Within PET-OMAD-S (machine-learned potential), chalcopyrite AgGaS2 (space group I-42d) is found to have a conventional cell volume of 335.4 Å³ and a number of formula units Z of 4.

ordered Sn0.5Ge0.5S0.5Se0.5 (space group P2_1/m) was studied in rev-vdW-DF2, where its conventional cell volume equals 193.6 Å³ and its number of atoms in the cell equals 8.

Within DFT (r2SCAN), TiMnFe4 (space group F-43m) is found to have a conventional cell volume of 309.1 Å³, a number of formula units Z of 4 and a volume per atom of 12.88 Å³.

Ac2H5 (space group I4_1/amd) was studied in DFT (r2SCAN), where its conventional cell volume (Z = 4) equals 403.5 Å³ and its volume per atom equals 14.41 Å³.